DFT results

compound  symmetry  case  functional  result  experiment
triclinic NaAlSn4Ge  P1, #1  -  HSE06  computed minimum direct band gap 1.25 eV  -
monoclinic AgRhF4  P21/c, #14  -  GW (G0W0 from r2SCAN)  computed minimum direct band gap 2.68 eV; quasiparticle weight at the valence band maximum 0.70; quasi-particle pole strength at the conduction band bottom 0.69; computed Eg^SOC 2.63 eV; computed minimum direct band gap with spin-orbit coupling 2.67 eV  -
tetragonal Cs5P5Se12  P-4, #81  -  AM05  computed minimum direct band gap 1.63 eV  optical gap = 2.17 eV (approximate absorption edge)
Cs2BaSiO4  C2/m  -  HSE06  computed minimum direct band gap 4.98 eV  -
tetragonal GdBiO2Br2  P4mm, #99  -  HSE06  computed minimum direct band gap 3.69 eV; computed Eg^SOC 2.90 eV  -
Rb3VOF5  I4mm  -  HSE06  computed minimum direct band gap 4.18 eV  -
hexagonal Mn2Mo3O8  P63mc, #186  on the r2SCAN+U structure  HISS  computed minimum direct band gap 3.29 eV  -
tetragonal RbSrF3  P4/mbm, #127  -  HSE06  computed minimum direct band gap 8.12 eV; computed Eg^SOC 8.09 eV  -
orthorhombic Li2CdGeF8  Cmmm, #65  -  HSE06  computed minimum direct band gap 7.19 eV; computed Eg^SOC 6.39 eV  -
orthorhombic LiHf2N3  Immm, #71  -  HSE06  computed minimum direct band gap 1.83 eV; computed Eg^SOC 1.55 eV  -
orpiment (As2S3)  -  on the r2SCAN+rVV10 structure  DD-RSH-CAM with spin-orbit coupling  computed minimum direct band gap 3.21 eV  As2S3 (phase not stated): smallest direct gap = 2.9 eV (single crystal, optical absorption and reflectivity)
rhombohedral Ba2PbAs2O6  R-3m, #166  -  r2SCAN  computed minimum direct band gap 3.29 eV; computed Eg^SOC 2.75 eV  -
rhombohedral Na3Cd3ReO8  R-3m, #166  -  HSE06  computed minimum direct band gap 2.91 eV; computed Eg^SOC 2.78 eV; computed minimum direct band gap with spin-orbit coupling 2.85 eV  -
rhombohedral Tl4PbCdO8  R3m, #160  -  HSE06  computed minimum direct band gap 0.71 eV; computed Eg^SOC 0.24 eV; computed minimum direct band gap with spin-orbit coupling 0.69 eV  -
triclinic C14H12O3  P-1, #2  -  r2SCAN+rVV10  computed minimum direct band gap 3.24 eV  -
trigonal BaHf(AsO4)2  P-3, #147  -  r2SCAN  computed minimum direct band gap 4.97 eV; computed Eg^SOC 4.94 eV  -
triclinic CuGaI3Br  P1, #1  -  HSE06  computed minimum direct band gap 3.04 eV; computed Eg^SOC 2.77 eV; computed minimum direct band gap with spin-orbit coupling 2.81 eV  -
trigonal SrCa2Sb2  P-3m1, #164  -  r2SCAN+rVV10  computed minimum direct band gap 2.18 eV; computed Eg^SOC 1.42 eV  -
triclinic Na3AlF7  P-1, #2  -  HSE06  computed minimum direct band gap 3.46 eV  -
monoclinic NaAg2Bi3Se6  C2/m, #12  -  r2SCAN+rVV10  computed minimum direct band gap 1.25 eV; computed Eg^SOC 0.34 eV  -
monoclinic RuAsTe  P21/c, #14  -  HSE06  computed minimum direct band gap 1.15 eV; computed Eg^SOC 0.73 eV; computed minimum direct band gap with spin-orbit coupling 1.14 eV  -
monoclinic InAsSe  C2/m, #12  -  HSE06  computed minimum direct band gap 0.80 eV  -
monoclinic Tl5Ce2F12  C2/m, #12  -  HSE06  computed minimum direct band gap 0.19 eV  -
orthorhombic Na3Sr2EuBiAs2  Amm2, #38  -  r2SCAN+rVV10  computed minimum direct band gap 0.12 eV; computed Eg^SOC 0.00 eV  -
LiCaYBr6  P-31c  -  HSE06  computed minimum direct band gap 5.35 eV; computed Eg^SOC 5.08 eV; computed minimum direct band gap with spin-orbit coupling 5.31 eV  -
tetragonal SrMoO4  -  on the r2SCAN structure  LAK  computed minimum direct band gap 4.23 eV  -
monoclinic CaAc2RhO6  P21/c, #14  -  HSE06  computed minimum direct band gap 1.69 eV  -
cubic Cu6GaO8  Fm-3m, #225  -  HSE06  computed minimum direct band gap 1.48 eV  -
Pb2VO2(SeO3)2Cl  P21  -  vdW-DF3-opt2  computed minimum direct band gap 1.43 eV  -
wurtzite MgSe  P63mc  -  HSE06  computed minimum direct band gap 3.60 eV; computed Eg^SOC 3.49 eV; ρ 3.25 g/cm³; formation energy ΔEcp relative to the most competing phases -698 meV/atom  MgSe (phase not stated): density = 4.268 g/cm³; MgSe (zinc blende, F-43m): band gap = 4.05 eV (300 K)
RbScS2  P63/mmc  -  HSE06  computed minimum direct band gap 3.75 eV  -
tetragonal CsAuBr3 perovskite  I4/mmm, #139  -  HSE06+D3  computed minimum direct band gap 1.05 eV  optical gap = 1.6 eV (distorted perovskite, optical reflectivity)